compound & space group & method & result \\
\hline
monoclinic LaBiOS2 & - & rev-vdW-DF2 & unit cell volume 229.0 Å³; number of atoms in the cell 10; volume per atom 22.90 Å³ \\
Hf2ZrCr2N5 & R3m, rhombohedral & MACE-MPA-0 (machine-learned potential) & unit cell volume (hexagonal axes, 30 atoms) 317.9 Å³ \\
Fe2TaW3O12 & P-1, triclinic & r2SCAN & unit cell volume (36 atoms) 424.4 Å³; volume per atom 11.79 Å³ \\
Ca7Bi3O2 & I4/mmm & HISS & unit cell volume 609.7 Å³; number of formula units Z 2; volume per atom 25.40 Å³ \\
Y3N & P3m1, trigonal & r2SCAN & unit cell volume (Z = 3) 285.2 Å³ \\
CuPbBi & F-43m, cubic & LDA & unit cell volume 289.9 Å³; number of formula units Z 4; volume per atom 24.16 Å³ \\
TaVO4 & Cmmm, orthorhombic & SevenNet-l3i5 (machine-learned potential) & unit cell volume (12 atoms) 138.4 Å³ \\
bct elemental tin & I4/mmm, tetragonal & r2SCAN & unit cell volume (2 atoms) 54.14 Å³; volume per atom 27.07 Å³ \\
Hf3MoN4 & P-6m2, hexagonal & r2SCAN & unit cell volume 89.55 Å³; number of formula units Z 1; volume per atom 11.19 Å³ \\
Nb3Co4Al & P4/mmm, tetragonal & MS0 & unit cell volume (8 atoms) 105.4 Å³ \\
TiMoN & P4/nmm & HISS & unit cell volume (Z = 2) 68.86 Å³ \\
YbGa2P2 & P-3m1 & r2SCAN & unit cell volume 97.38 Å³; number of formula units Z 1 \\